[DFT (r2SCAN)] Ir3W2B5 in Imm2 (remark: metallic, and in good metals electrons carry most of the heat): Pugh ratio (K/G) = 1.64, longitudinal speed of sound = 6.13 km/s, shear sound velocity = 3.56 km/s, mean sound velocity vm = 3.95 km/s, characteristic Debye temperature Θ = 534 K, minimum lattice thermal conductivity κ_min = 1.5 W/(m·K)
[DFT (r2SCAN)] Ca2MnPd7P3 in I-4m2 (remark: metallic, and in good metals electrons carry most of the heat): Pugh ratio (K/G) = 2.86, longitudinal speed of sound = 5.04 km/s, shear sound velocity = 2.46 km/s, mean sound velocity vm = 2.77 km/s, characteristic Debye temperature Θ = 321 K, minimum lattice thermal conductivity κ_min = 0.84 W/(m·K)
[DFT (r2SCAN)] PtIrRhHf in Pmmm (remark: metallic, and in good metals electrons carry most of the heat): Pugh ratio (K/G) = 1.74, longitudinal speed of sound = 5.11 km/s, shear sound velocity = 2.91 km/s, mean sound velocity vm = 3.24 km/s, characteristic Debye temperature Θ = 387 K, minimum lattice thermal conductivity κ_min = 0.98 W/(m·K)
[DFT (r2SCAN)] ordered Ga0.25Al0.75N in Cm: Pugh ratio (K/G) = 1.63, longitudinal speed of sound = 9.68 km/s, shear sound velocity = 5.62 km/s, mean sound velocity vm = 6.24 km/s, characteristic Debye temperature Θ = 844 K, minimum lattice thermal conductivity κ_min = 2.4 W/(m·K)
[r²SCAN+U] BaMnPO4ClF in P2_1/c: Pugh ratio (K/G) = 1.98, longitudinal speed of sound = 5.71 km/s, shear sound velocity = 3.14 km/s, mean sound velocity vm = 3.50 km/s, characteristic Debye temperature Θ = 423 K, minimum lattice thermal conductivity κ_min = 1.1 W/(m·K)
[r²SCAN+rVV10] Pb3Sb2Te2S4 in R-3m: Pugh ratio (K/G) = 1.62, longitudinal speed of sound = 3.30 km/s, shear sound velocity = 1.92 km/s, mean sound velocity vm = 2.13 km/s, characteristic Debye temperature Θ = 209 K, minimum lattice thermal conductivity κ_min = 0.43 W/(m·K)
[DFT (r2SCAN)] AgPt3Ni2 in P4/mmm (remark: metallic, and in good metals electrons carry most of the heat): Pugh ratio (K/G) = 2.80, longitudinal speed of sound = 4.35 km/s, shear sound velocity = 2.14 km/s, mean sound velocity vm = 2.40 km/s, characteristic Debye temperature Θ = 296 K, minimum lattice thermal conductivity κ_min = 0.82 W/(m·K)
[DFT (r2SCAN)] ScFe5 in F-43m (remark: metallic, and in good metals electrons carry most of the heat): Pugh ratio (K/G) = 1.95, longitudinal speed of sound = 5.77 km/s, shear sound velocity = 3.19 km/s, mean sound velocity vm = 3.55 km/s, characteristic Debye temperature Θ = 446 K, minimum lattice thermal conductivity κ_min = 1.2 W/(m·K)
[DFT (r2SCAN)] ZnMgBa3 in Cmcm (remark: metallic, and in good metals electrons carry most of the heat): Pugh ratio (K/G) = 1.45, longitudinal speed of sound = 2.62 km/s, shear sound velocity = 1.57 km/s, mean sound velocity vm = 1.74 km/s, characteristic Debye temperature Θ = 147 K, minimum lattice thermal conductivity κ_min = 0.26 W/(m·K)
[DFT (r2SCAN)] ZrSn2 in P6222 (remark: metallic, and in good metals electrons carry most of the heat): Pugh ratio (K/G) = 1.49, longitudinal speed of sound = 4.81 km/s, shear sound velocity = 2.86 km/s, mean sound velocity vm = 3.17 km/s, characteristic Debye temperature Θ = 333 K, minimum lattice thermal conductivity κ_min = 0.73 W/(m·K)
[r²SCAN+rVV10] BiAlS in C2/m: Pugh ratio (K/G) = 2.39, longitudinal speed of sound = 2.57 km/s, shear sound velocity = 1.33 km/s, mean sound velocity vm = 1.49 km/s, characteristic Debye temperature Θ = 146 K, minimum lattice thermal conductivity κ_min = 0.32 W/(m·K)
[r²SCAN+rVV10] C6H16Cu2F4N2O6P2 in P21/c: Pugh ratio (K/G) = 3.21, longitudinal speed of sound = 4.37 km/s, shear sound velocity = 2.05 km/s, mean sound velocity vm = 2.31 km/s, characteristic Debye temperature Θ = 329 K, minimum lattice thermal conductivity κ_min = 1.1 W/(m·K)
[r²SCAN+U] CoNiO3 in P-1: Pugh ratio (K/G) = 1.90, longitudinal speed of sound = 7.65 km/s, shear sound velocity = 4.25 km/s, mean sound velocity vm = 4.74 km/s, characteristic Debye temperature Θ = 674 K, minimum lattice thermal conductivity κ_min = 2.1 W/(m·K)
[DFT (r2SCAN)] Al2Ni5Zr in I4/mmm (remark: metallic, and in good metals electrons carry most of the heat): Pugh ratio (K/G) = 2.22, longitudinal speed of sound = 6.26 km/s, shear sound velocity = 3.32 km/s, mean sound velocity vm = 3.71 km/s, characteristic Debye temperature Θ = 478 K, minimum lattice thermal conductivity κ_min = 1.3 W/(m·K)
[r²SCAN+U] Rh2FeO6 in P-31m (remark: metallic, and in good metals electrons carry most of the heat): Pugh ratio (K/G) = 2.47, longitudinal speed of sound = 6.78 km/s, shear sound velocity = 3.47 km/s, mean sound velocity vm = 3.89 km/s, characteristic Debye temperature Θ = 531 K, minimum lattice thermal conductivity κ_min = 1.6 W/(m·K)
[DFT (r2SCAN)] Ag5F8 in C2/m (remark: metallic, and in good metals electrons carry most of the heat): Pugh ratio (K/G) = 3.34, longitudinal speed of sound = 2.83 km/s, shear sound velocity = 1.31 km/s, mean sound velocity vm = 1.48 km/s, characteristic Debye temperature Θ = 176 K, minimum lattice thermal conductivity κ_min = 0.49 W/(m·K)